Computed values

| crystal | theory | remark | hole Schottky barrier [eV] |
|---|---|---|---|
| crystalline Ru on amorphous HfSiO4 with 7 O/nm² between them | r2SCAN with HSE06 band edges | a learned potential made the glass; doubtful | 2.936 |